DFT results

r2SCAN+rVV10 predicts that CsLaFeZr6Cl18 (space group P-31c, No. 163) has an electron mass (along c) of 2.8 m_e. r2SCAN meta-GGA gives Na3Ca2RhO6 (space group C2/m) an electron mass (along a) of 4.6 m_e. r2SCAN+rVV10 predicts that C8H8O2 (space group P-1, No. 2) has an electron mass (at 6° from [101]) of 1.2 m_e, an electron mass (at 10° from [10−1]) of 2.6 m_e and an electron mass (at 4° from the normal to the ac plane) of 15 m_e. r2SCAN+rVV10 predicts that K6Na3AlSb4 (potassium sodium aluminum antimonide) (space group P63/mmc, No. 194) has an electron mass (in the ab plane) of 0.20 m_e and an electron mass (along c) of 0.60 m_e. r2SCAN meta-GGA predicts that Li2BaAs2 (lithium barium arsenide) (space group I4/mmm, No. 139) has an electron mass (in the ab plane) of 0.80 m_e and an electron mass (along c) of 0.23 m_e. r2SCAN meta-GGA gives Ba2SrF6 (barium strontium fluoride) (space group Immm, No. 71) an electron mass (along a) of 0.52 m_e, an electron mass (along c) of 0.52 m_e and an electron mass (along b) of 0.54 m_e. r2SCAN meta-GGA gives Li3Dy2ErS6 (lithium dysprosium erbium sulfide) (space group C2/m, No. 12) an electron mass (along a) of 0.43 m_e, an electron mass (along b) of 0.44 m_e and an electron mass (normal to the ab plane) of 0.55 m_e. r2SCAN meta-GGA gives ordered Ta0.5Nb0.5IrGe (space group Pm, No. 6) an electron mass (normal to the ab plane) of 0.25 m_e, an electron mass (along b) of 0.34 m_e and an electron mass (along a) of 0.34 m_e. r2SCAN+rVV10 predicts that KNaMoS4 (potassium sodium molybdenum sulfide) (space group P21/m, No. 11) has an electron mass (along b) of 0.56 m_e, an electron mass (at 6° from [10−1]) of 1.2 m_e and an electron mass (at 9° from [101]) of 2.2 m_e. r2SCAN+rVV10 predicts that CsHgScBr6 (cesium mercury scandium bromide) (space group P312, No. 149) has an electron mass (in the ab plane) of 0.79 m_e and an electron mass (along c) of 3.6 m_e. r2SCAN+rVV10 predicts that Dy(OH)2Cl (space group P21/m, No. 11) has an electron mass (at 6° from [101]) of 0.72 m_e, an electron mass (along b) of 0.86 m_e and an electron mass (at 11° from [10−1]) of 1.7 m_e. r2SCAN+U gives Ni2ScTaO6 (space group R3) an electron mass (in the ab plane) of 5.8 m_e and an electron mass (along c) of 3.8 m_e. r2SCAN meta-GGA predicts that Sr3Cu2O4F2 (space group I4/mmm) has an electron mass (in the ab plane) of 0.63 m_e. r2SCAN+rVV10 predicts that AgCu2TaSe4 (silver copper tantalum selenide) (space group P-42m, No. 111) has an electron mass (in the ab plane) of 0.93 m_e and an electron mass (along c) of 1.6 m_e. r2SCAN meta-GGA predicts that ZnGaAlF6 (space group P312) has an electron mass (in the ab plane) of 0.64 m_e and an electron mass (along c) of 0.60 m_e. r2SCAN meta-GGA gives Ba(AsF6)(BF4) (space group Pnma, No. 62) an electron mass (along b) of 1.4 m_e, an electron mass (along c) of 1.4 m_e and an electron mass (along a) of 1.4 m_e. r2SCAN+U gives K2CuUCl8 (space group P2/m) an electron mass (along b) of 1.2 m_e. r2SCAN+rVV10 gives TlMnPuS3 (thallium manganese plutonium sulfide) (space group P21/m, No. 11) an electron mass (along b) of 5.2 m_e. r2SCAN meta-GGA predicts that Ca3SiN3F (space group C2/c, No. 15) has an electron mass (at 4° from the normal to the bc plane) of 0.44 m_e, an electron mass (at 4° from c) of 0.58 m_e and an electron mass (along b) of 0.60 m_e. r2SCAN+rVV10 predicts that Cs2SnI4Br2 (space group C2/m, No. 12) has an electron mass (along b) of 0.26 m_e, an electron mass (along c) of 0.27 m_e and an electron mass (normal to the bc plane) of 0.39 m_e. r2SCAN meta-GGA predicts that KV2IO8 (space group C2/m, No. 12) has an electron mass (along b) of 0.63 m_e, an electron mass (along a) of 0.98 m_e and an electron mass (normal to the ab plane) of 18 m_e. r2SCAN meta-GGA predicts that LiAcMn2H8 (lithium actinium manganese hydride) (space group R-3, No. 148) has an electron mass (in the ab plane) of 0.73 m_e and an electron mass (along c) of 2.6 m_e. r2SCAN+rVV10 predicts that Pb2MgO2Cl2 (space group C2/m, No. 12) has an electron mass (at 12° from a) of 0.27 m_e, an electron mass (along b) of 0.49 m_e and an electron mass (at 12° from the normal to the ab plane) of 0.91 m_e. r2SCAN+rVV10 gives ordered Bi2Te1.5S1.5 (space group R3m, No. 160) an electron mass (in the ab plane) of 0.27 m_e and an electron mass (along c) of 1.4 m_e.